Formula & Symmetry & Method & Remark & Result \\
\hline
LaAuGa3 & I4mm & PBEsol & - & cell volume (10 atoms) 200.7 Å³ \\
SiSeBr2 & C2/m & rev-vdW-DF2 & - & cell volume 419.6 Å³; number of formula units Z 4; volume per atom 26.22 Å³ \\
HfAu2 & I4/mmm & PET-OMat-S (machine-learned potential) & - & cell volume 112.0 Å³; number of atoms in the cell 6 \\
Si5C4Ge & P3m1 & PBEsol & - & cell volume 119.7 Å³; number of formula units Z 1; volume per atom 11.97 Å³ \\
CdZnTe2 & P3m1 & rev-vdW-DF2 & - & cell volume 131.1 Å³; number of formula units Z 1; volume per atom 32.78 Å³ \\
RbKLiP & P63mc & HSE06 & - & cell volume (8 atoms) 250.1 Å³; volume per atom 31.26 Å³ \\
Hg2SeTe & R3m & Stillinger-Weber (force field) & - & cell volume (hexagonal axes, 12 atoms) 370.1 Å³; volume per atom 30.84 Å³ \\
MnFe2Pt2Pd7 & Pmm2 & PET-OMat-S (machine-learned potential) & - & cell volume (Z = 1) 178.0 Å³; volume per atom 14.84 Å³ \\
Ag2MnI6 & Fm-3m & SevenNet-l3i5 (machine-learned potential) & - & cell volume (Z = 4) 1184 Å³ \\
KMoCl4 & P-1 & r2SCAN+rVV10 & - & cell volume 307.7 Å³; number of atoms in the cell 12; volume per atom 25.64 Å³ \\
Zr2Ta2In2C3 & P-3m1 & r2SCAN & - & cell volume (9 atoms) 139.8 Å³; volume per atom 15.53 Å³ \\
Cs3AuI2 & Immm & PET-OMat-S (machine-learned potential) & - & cell volume (Z = 2) 693.7 Å³; volume per atom 57.81 Å³ \\
Ga5AlN4Sb2 & P3m1 & PBEsol & - & cell volume (12 atoms) 190.8 Å³; volume per atom 15.90 Å³ \\
MgCr2O(PO4)2 & Pnma & r2SCAN+U & - & cell volume (Z = 4) 616.0 Å³; volume per atom 11.00 Å³ \\
KAgPdF6 & P3m1 & r2SCAN & - & cell volume 120.7 Å³; number of formula units Z 1 \\
Zr10Cu4InGa & Cmmm & r2SCAN & - & cell volume (32 atoms) 617.3 Å³ \\
H2Cd2SiO5 & Imm2 & r2SCAN & - & cell volume 561.2 Å³; number of atoms in the cell 40 \\
RbFeRhF6 & Imma & PBE+U & - & cell volume 589.3 Å³; number of atoms in the cell 36 \\
NaTlSe2 & R-3m & r2SCAN & - & cell volume (hexagonal axes) 304.8 Å³; number of formula units Z 3 \\
RaZnPF & P4/nmm & PBEsol & - & cell volume 166.6 Å³; number of atoms in the cell 8 \\
LuZnGaO4 & P2/m & r2SCAN & - & cell volume (14 atoms) 167.0 Å³ \\
Ag2HgSiTeSe3 & Cm & r2SCAN+rVV10 & - & cell volume 422.2 Å³; number of formula units Z 2; volume per atom 26.39 Å³ \\
Cs2TiBrICl4 & I4mm & PET-OMat-S (machine-learned potential) & - & cell volume 654.6 Å³; number of formula units Z 2; volume per atom 36.37 Å³ \\
Al4P3N & R3m & rev-vdW-DF2 & - & cell volume (hexagonal axes, 24 atoms) 434.2 Å³ \\
Y4AsTe3 & I4/mmm & PBEsol & - & cell volume (Z = 2) 433.7 Å³ \\
BaSrZrRuO6 & Pmmm & PBEsol & - & cell volume (10 atoms) 132.3 Å³; volume per atom 13.23 Å³ \\
Ti6BSnSi & P-6 & PET-OMat-S (machine-learned potential) & - & cell volume 142.5 Å³; number of atoms in the cell 9 \\
SiSSe & P21/c & r2SCAN+D3(BJ) & - & cell volume 298.9 Å³; number of formula units Z 4; volume per atom 24.91 Å³ \\
LiPtH & P4/mmm & r2SCAN & - & cell volume (3 atoms) 29.04 Å³ \\
LiO2 & Pbca & MACE-MPA-0 (machine-learned potential) & doubtful: it relaxed to a cell whose proportions differ from the given one's by over 8% & cell volume 246.6 Å³; number of formula units Z 8 \\
InGaAl6P8 & Cm & HSE06 & - & cell volume 673.5 Å³; number of formula units Z 2 \\
InBiS & P21/m & PBEsol & - & cell volume (Z = 2) 171.8 Å³ \\